Calculated properties

According to r2SCAN's bands fitted to HSE06's (with spin-orbit coupling), the copper mercury aluminum sulfide CuHg2AlS4 (space group I-4) has an Eg used (HSE06+SOC) of 1.33 eV.

At the PBEsol level, SbNO (space group Cc) (-0.5% biaxial strain in the (001) plane) shows a lowest q = 0 optical phonon frequency ν_opt (minus sign if imaginary) of 128.7 cm^-1, an average high-frequency dielectric constant of 4.386 and a long-wavelength refractive index n∞ averaged over polarisation directions of 2.094.

According to r2SCAN+rVV10, hole self-trapping in scandium indium telluride ScInTe3 (space group Cmc21) (remark: no self-trapped carrier was found) has an E_trap of 0.00 eV.

At the r2SCAN+rVV10 level, a-Sn–In–Ga–O (14.1 at.% Sn, 13.4 at.% In, 9.7 at.% Ga and 62.8 at.% O) (remark: a learned potential made the glass) shows a harmonic specific heat at 100 K of 0.166 J/g·K, a harmonic specific heat at 150 K of 0.246 J/g·K, a harmonic specific heat at 200 K of 0.308 J/g·K, a harmonic specific heat at 250 K of 0.355 J/g·K, a harmonic specific heat at 300 K of 0.389 J/g·K and a harmonic specific heat at 400 K of 0.432 J/g·K.

At the r2SCAN level, intermetallic BaCa2Zn2Sn2 (space group R-3m) shows a 5p orbital population per Ba atom (occupied states) of 6.0, a normalized first moment of the occupied Ba 5p projected density of states about EF of -14.59 eV, a 3d orbital population per Zn atom (occupied states) of 10, a normalized first moment of the occupied Zn 3d projected density of states about EF of -7.94 eV, a 5s orbital population per Sn atom (occupied states) of 1.7 and a normalized first moment of the occupied Sn 5s projected density of states about EF of -7.60 eV.

According to r2SCAN+rVV10 with HSE06 band edges, a vertical MoTe2/WS2 heterostructure of monolayers has an Ec(MoTe2) - Ec(WS2) of 0.0701 eV.

At the r2SCAN+rVV10 level, In2TeSe (space group P-6m2) (at 600 kelvin) shows a 100 × F_cubic/F_harmonic at classical thermal displacements of 27, a percentage share of four-phonon interactions in the scattering of heat-conducting phonons of 25 and a percentage of lattice thermal conductivity from wave-like tunnelling of 2.

At the HSE06 level, the (1-11) surface of Zr3(AsO4)4(O2)2 (space group P-1) (ending in O over 2 O (out of 3 O), O (out of 3 O) and As, from the bulk band edges) shows a surface electron affinity of 6.1 eV.

According to r2SCAN, intermetallic Ti4Zn3In (space group P4/mmm) has a magnetic transition temperature from mean-field theory (MFT) of 384 K and a total magnon bandwidth W_mag of 484 meV.

At the PBEsol level, Zr3NbSi2C2 (space group P3m1) shows an E_f of -0.8 eV per atom.

According to PBEsol, the potassium beryllium oxide K2BeO2 (space group I4/mmm) has a low-frequency dielectric constant of 7.

According to r2SCAN, the (001) facet of indium selenide InSe (space group I4/mmm) (outermost layer In, subsurface Se) has an isotropic surface stress f (tensile positive) of 1.5 N/m.

At the r2SCAN level, the manganese nitride Mn2N (space group P-31m) shows an E_f of -0.4 eV per atom.

According to r2SCAN, Ag4CdSn (space group F-43m) has an E_f of 0.1 eV per atom.

According to PET-OMAD-S (machine-learned potential), the zinc sulfide ZnS (space group R3m) (biaxially strained by +4.5% in the (0001) plane) has a lowest q = 0 optical phonon frequency ν_opt (minus sign if imaginary) of 56.58 cm^-1.

According to PBE0, the Ti-F pair (Ti_Hf–F_O) in HfSiO4 (space group I41/amd) has a pair binding energy (F_O[+1] + Ti_Hf[0] ⇌ (F_O-Ti_Hf)[+1], energy cost of separating the pair) of 0.30 eV and a pair binding energy (F_O[+1] + Ti_Hf[-1] ⇌ (F_O-Ti_Hf)[0], energy cost of separating the pair) of 0.84 eV.

According to r2SCAN+rVV10, the silver bismuth oxide AgBiO2 (space group P21/m) (at 600 kelvin) has a κph ∥ a of 2.6 W/(m K), a κph ∥ b of 2.9 W/(m K) and a lattice thermal conductivity along the c axis of 1.8 W/(m K).

At the r2SCAN+rVV10 level, Rb2CdPaSe4 (space group P2/m) shows a dNN(Cd–Se) of 2.85 angstrom, a dNN(Pa–Se) of 2.88 angstrom and a dNN(Rb–Se) of 3.35 angstrom.

According to r2SCAN, La5Cu6O4S7 (space group Imma) has a La 5d PDOS at EF (states/eV/La atom) of 0.025, a La 4f PDOS at EF (states/eV/La atom) of 0.017, a Cu 3d PDOS at EF (states/eV/Cu atom) of 0.36, an O 2p PDOS at EF (states/eV/O atom) of 0.016 and a S 3p PDOS at EF (states/eV/S atom) of 0.36.

According to r2SCAN, Ti6CN5 (space group P-31m) has a phonon-limited in-plane resistivity ρab at 300 K of 31.58 μΩ cm, an e-ph resistivity at 300 K (I ∥ c) of 20.75 μΩ cm, an electron-phonon coupling constant λ of 0.449 and a conduction-electron mean free path at 300 K of 6.579 nm.

At the PET-MAD-S 1.6 (machine-learned potential) level, SrAlF6 (space group Fm-3m) (+3.6% biaxial strain in the (001) plane) (remark: without LO-TO splitting) shows an ω_max(Γ) of 613 cm^-1.

According to r2SCAN, the cerium rhodium carbide CeRhC2 (space group P43) has a CIELAB lightness of 74, a redness (a*) of 0.00, a b* value of 1 and a C*ab of 1.

According to r2SCAN, the (011) facet of tantalum boride Ta3B4 (space group Immm) (outermost layer Ta, subsurface Ta and Ta) has a work function Φ of 4.3 eV.

At the r2SCAN+U+rVV10 level, FeCr2O8(NO2) (space group C2/m) shows an in-plane electron mass of 17 m_0, a conduction-band density-of-states effective mass of 16 m_0, a NC (300 K) of 1.6e+21 per cm³, an energy distance to the next-lowest conduction band with the same spin orientation of 0.00 eV, an effective hole mass of 3.9 m_0 and an effective mass of holes within the layers of 2.7 m_0.